tetragonal Ta₃Os (space group P4/mmm) was studied in PBEsol, where its conventional cell volume equals 66.44 Å³ and its number of formula units Z equals 1. orthorhombic TiAl (space group Pmma) was studied in r²SCAN, where its volume of the unit cell equals 193.3 Å³ and its number of atoms in the cell equals 12. Zr2TaNb2N5 (space group R3m) was studied in PBEsol, where its unit cell volume (hexagonal axes, Z = 3) equals 329.3 Å³. tetragonal MnGe₂O₆ (space group P4₂/mnm) was studied in r2SCAN+U, where its cell volume V equals 167.6 Å³, its number of formula units Z equals 2 and its volume per atom equals 9.310 Å³. GaAl4As3N2 (space group R3m) was studied in LDA, where its unit-cell volume (hexagonal axes, Z = 3) equals 514.9 Å³. tetragonal BaNb₂(CN)₈ (space group P422) was studied in PBEsol, where its cell volume V (Z = 1) equals 297.4 Å³. Within r2SCAN+rVV10, monoclinic B₂F₄ (space group P2₁/c) is found to have a unit cell volume of 142.6 Å³, a number of formula units Z of 2 and a volume per atom of 11.88 Å³. Within PBE+D3(BJ), trigonal WSTe (space group P3m1) is found to have a cell volume V of 246.5 Å³ and a number of formula units Z of 4.